First-principles data

formula	symmetry	system	theory	remark	result
ErNa₃Sb₂Te₆	C2/m, No. 12	-	r²SCAN+rVV10	-	volume 31 Å³ per atom
IrCa₃NaO₆	R3̄c, No. 167	-	r²SCAN shifted to the HSE06 gap	-	calculated onset above band gap 0.01 eV; onset of direct absorption at 10 per μm 1.42 eV; efficiency of an ideal solar cell 0.5 μm thick by direct absorption 30.4 %
YIr2 on 6H-SiC(000-1)	-	-	r²SCAN with HSE06 band edges	this method failed its lab check	electron barrier 0.96 eV; hole barrier 1.94 eV
Ti₂LaCaO₆	Pc, No. 7	-	r²SCAN+U shifted to the HSE06 gap	-	calculated onset above band gap 0.38 eV; onset of direct absorption at 10 per μm 1.39 eV; efficiency of an ideal solar cell 0.5 μm thick by direct absorption 19.0 %
Ti₅Si₂C₃ MAX phase	-	-	r2SCAN	-	field gradient Vzz (Si) -8.46 ×10²¹ V/m²; field gradient's asymmetry (Si) 0.00
P21/c Pd7Se2(001) on F-43m AlSb(100)	-	-	r²SCAN+rVV10 with HSE06 band edges	this method failed a lab check: a barrier's change between two metals on one substrate	electron barrier 1.10 eV; hole barrier 0.452 eV
CuLaBa₃As₄	Cm, No. 8	-	r2SCAN	-	calculated least direct gap 0.52 eV
Sr3Fe2IrO9	C2/m	-	r²SCAN+U	-	sizes of spin moments (with spin-orbit coupling, Fe) 3.85 μB; sizes of spin moments (with spin-orbit coupling, Ir) 1.05 μB
Pt₃Ge₄	C2/m, No. 12	-	r2SCAN	-	formation energy -0.4 eV per atom
La4Cu4O4SeS3	P4mm	-	r²SCAN shifted to the HSE06 gap	-	refractive index at long wavelengths 2.49; electronic permittivity 6.19; refractive index at 589 nm 2.63; birefringence at long wavelengths 0.107; birefringence at 589 nm 0.145; Abbe number 13
RuMn₅Ta₆	Immm, No. 71	-	r2SCAN	-	mean Bader charge (Ta) 0.83 e; mean Bader charge (Mn) -0.68 e; mean Bader charge (Ru) -1.58 e
Ti₅B₆	Cmmm, No. 65	-	r2SCAN	-	formation energy -1.0 eV per atom
Li7NpS6	R3	-	r2SCAN	-	electron mass (in the ab plane) 4.7 m_e; electron mass (along c) 11 m_e
CuPAs₂	I4̄2d, No. 122	-	HSE06	doubtful	calculated band gap 0.6 eV
Co₃WSi₅	I4̄m2, No. 119	(001) biaxial strain, ε = +0.8%	r²SCAN+rVV10	-	calculated band gap 0.0 eV
Rh (001) on an Al-terminated LiAlO₂ (101) substrate	-	-	r²SCAN+rVV10 with HSE06 band edges	-	electron barrier 3.38 eV
Mo₄BSi	P4/mcc, No. 124	-	LDA	-	density of states within about 0.4 eV of the Fermi level 0.709 states/eV per atom
C8H9CoNO6	P-1	-	r²SCAN+rVV10	-	elastic constant (C45) -0.5 GPa; elastic constant (C46) 2.4 GPa; elastic constant (C56) -4.3 GPa
PbFCl-type samarium oxychloride	-	electron carriers	HSE06	-	Seebeck coefficient at 600 K (doping 1e+18 per cm³) -496 μV/K; Seebeck coefficient at 600 K (doping 1e+19 per cm³) -301 μV/K; Seebeck coefficient at 600 K (doping 1e+20 per cm³) -127 μV/K; Seebeck coefficient at 600 K (doping 1e+21 per cm³) -96 μV/K
AlKP₂S₆	Fdd2, No. 43	-	r²SCAN+rVV10	-	formation energy -0.8 eV per atom
Cu11V6O26	P-1	-	r²SCAN+U	-	bulk modulus 79 GPa
4H-SiC	P63mc	-	r2SCAN	signs depend on the cell's orientation	piezoelectric strain coefficient (d15) 0.1 pC/N; piezoelectric strain coefficient (d31) -0.1 pC/N; piezoelectric strain coefficient (d33) 0.2 pC/N
C₅H₇BrO₂	P2₁2₁2₁, No. 19	-	r²SCAN+SOC	-	valence spin splitting 11 meV; valence spin splitting coefficient α 0.12 eV Å; conduction spin splitting 0.00 meV
CrZnY₂O₆	P1̄, No. 2	-	r²SCAN+U	-	volume 11 Å³ per atom
Be4WO7	F-43m	-	HSE06	-	calculated least direct gap 4.15 eV; calculated band gap with spin-orbit coupling 4.01 eV
Re₄Sr₇O₁₉	C2/m, No. 12	-	r2SCAN	-	energy above hull 0.0 meV/atom; cohesive energy 5.79 eV/atom; density 7.05 g/cm³; formation energy with spin-orbit coupling -2.563 eV/atom
Nb4TeS5	Cm	-	SCAN+rVV10	doubtful: it includes the strain energy of another functional's geometry	formation energy -1.1 eV per atom
nickel pyrophosphate(110)	C2/m, No. 12	14.9 Å slab	vdW-DF-cx	not the ground state	magnetic moment 0.4 μB per atom
CuLuSb₂	P4/nmm, No. 129	-	r2SCAN	-	quadrupole coupling size (Cu) 0.788 MHz; highest NQR line (Cu) 0.394 MHz
Ni₄La₃Si₄	Immm, No. 71	-	r2SCAN	-	mean Bader basin volume (La) 21.0 Å³; mean Bader basin volume (Ni) 16.1 Å³; mean Bader basin volume (Si) 18.9 Å³
BaMg₂Sb₂ (0001) [P3̄m1]/SiO₂ (011̄1) [P3₂21] junction	-	-	r²SCAN+rVV10 with HSE06 band edges	-	valence offset (film less substrate) 4.64 eV; conduction offset (film less substrate) -2.05 eV
In₂FeTeSe₃	P1, No. 1	-	r²SCAN+rVV10	-	mean Bader basin volume (Fe) 15.3 Å³; mean Bader basin volume (In) 21.8 Å³; mean Bader basin volume (Te) 40.0 Å³; mean Bader basin volume (Se) 33.9 Å³